Calculated properties

Formula  Space group  Functional  Shortest distance between two atoms [Å]
monoclinic Ti2IrSi2  C2/m  DFT-r2SCAN  2.308